HfSnTe3S (P-1) by r2SCAN+D3(BJ) -> cell volume (12 atoms) 369.6 Å³, volume per atom 30.80 Å³
tetragonal BaPt<sub>2</sub>As (barium platinum arsenide) (I-42d) by r2SCAN -> unit cell volume 442.3 Å³, number of atoms in the cell 16
monoclinic Ta<sub>2</sub>RuPt intermetallic (C2/m) by PBEsol -> cell volume (Z = 4) 252.9 Å³, volume per atom 15.81 Å³
rhombohedral CaMgTe<sub>2</sub>O<sub>6</sub> (R3) by PBE -> volume of the conventional unit cell (hexagonal axes) 561.9 Å³, number of formula units Z 3
wurtzite AlSb by PBEsol -> cell volume V (4 atoms) 117.3 Å³
orthorhombic Ti<sub>4</sub>CN<sub>6</sub> (Immm) by r2SCAN -> cell volume (22 atoms) 249.7 Å³
half-Heusler PtMgSb by LDA -> volume of the conventional unit cell (12 atoms) 241.0 Å³
tetragonal Zr<sub>2</sub>N (zirconium nitride) (I4<sub>1</sub>/amd) by r2SCAN -> unit cell volume (Z = 4) 197.0 Å³, volume per atom 16.42 Å³
monoclinic CoSr<sub>2</sub>TeO<sub>6</sub> (P2<sub>1</sub>/c) by r2SCAN+rVV10 -> cell volume 248.4 Å³, number of atoms in the cell 20
hexagonal GeSiO<sub>4</sub> (P-6m2) by PW91 -> volume of the unit cell (12 atoms) 236.0 Å³, volume per atom 19.67 Å³
Zr5Mn4Cu (P4/mmm) by r2SCAN -> unit-cell volume 187.0 Å³, number of atoms in the cell 10, volume per atom 18.70 Å³
tetragonal Sc<sub>2</sub>O<sub>3</sub> (scandium oxide) (P4<sub>2</sub>/mcm) by PBEsol -> unit cell volume 129.3 Å³, number of atoms in the cell 10
trigonal GeSSe (P3m1) by PBE+D3(BJ) -> volume of the conventional unit cell 62.34 Å³, number of formula units Z 1
monoclinic InGa<sub>2</sub>AlAs<sub>4</sub> (indium gallium aluminum arsenide) (Cm) by PBEsol -> unit-cell volume 385.1 Å³, number of atoms in the cell 16, volume per atom 24.07 Å³
monoclinic Bi<sub>2</sub>O<sub>2</sub>S (C2/c) by SevenNet-l3i5 (machine-learned potential) -> volume of the unit cell 384.7 Å³, number of formula units Z 4
monoclinic Rh<sub>2</sub>WO<sub>7</sub> (rhodium tungsten oxide) (P2<sub>1</sub>) by r2SCAN+rVV10 -> volume of the unit cell (Z = 4) 431.6 Å³